Computed values

1. CsIF6 (space group R-3): r2SCAN shifted to the HSE06 gap refractive index at 589 nm (across c) 1.68, refractive index at 589 nm (along c) 1.69
2. K2 O3 Ti1 (space group Cmcm, orthorhombic): r2SCAN shifted to the HSE06 gap refractive index at 589 nm (along a) 1.77, refractive index at 589 nm (along b) 1.84, refractive index at 589 nm (along c) 1.83
3. Cl2 S7 Te1 (space group Pnma, orthorhombic): r2SCAN+rVV10 shifted to the HSE06 gap refractive index at 589 nm (along a) 2.27, refractive index at 589 nm (along b) 2.59, refractive index at 589 nm (along c) 2.75
4. K2Zn2Te2S (space group C2/m): r2SCAN+rVV10 shifted to the HSE06 gap refractive index at 589 nm (at 20° from c) 2.44, refractive index at 589 nm (at 12° from a) 2.47, refractive index at 589 nm (along b) 2.63
5. CaAg2(SeO3)2 (space group C2/m): r2SCAN shifted to the HSE06 gap refractive index at 589 nm (at 27° from c) 1.95, refractive index at 589 nm (along b) 2.06, refractive index at 589 nm (at 54° from a) 2.17
6. CsAlF₄·2H₂O (space group C2/c, monoclinic): r2SCAN shifted to the HSE06 gap refractive index at 589 nm (along b) 1.43, refractive index at 589 nm (nearly perpendicular to the ab plane) 1.44, refractive index at 589 nm (at 10° from a) 1.45
7. La1 N6 Na3 U2 (space group C2/m, monoclinic): r2SCAN shifted to the HSE06 gap refractive index at 589 nm (at 28° from c) 2.25, refractive index at 589 nm (along b) 2.79, refractive index at 589 nm (at 40° from a) 2.89
8. Cl6 Ti1 U1 (space group C2/m, monoclinic): r2SCAN+U+rVV10 shifted to the HSE06 gap refractive index at 589 nm (at 53° from c) 0.80, refractive index at 589 nm (along b) 1.88, refractive index at 589 nm (at 35° from a) 2.10
9. K3 Nd1 O6 Sm2 (space group C2/m, monoclinic): r2SCAN shifted to the HSE06 gap refractive index at 589 nm (perpendicular to the ab plane) 1.80, refractive index at 589 nm (along a) 1.89, refractive index at 589 nm (along b) 1.89
10. O9 Sb2 Si3 (space group P6₃/m, hexagonal): r2SCAN+rVV10 shifted to the HSE06 gap refractive index at 589 nm (across c) 1.84, refractive index at 589 nm (along c) 1.76
11. Ba2 Be1 S5 Zr1 (space group Cmc2₁, orthorhombic): r2SCAN+rVV10 shifted to the HSE06 gap refractive index at 589 nm (along a) 2.70, refractive index at 589 nm (along b) 2.68, refractive index at 589 nm (along c) 2.46
12. C₆H₁₂N₂O₈S₂ (space group P1̄, triclinic): r2SCAN+rVV10 shifted to the HSE06 gap refractive index at 589 nm (at 18° from a) 1.56, refractive index at 589 nm (at 23° from b) 1.71, refractive index at 589 nm (at 49° from c) 1.72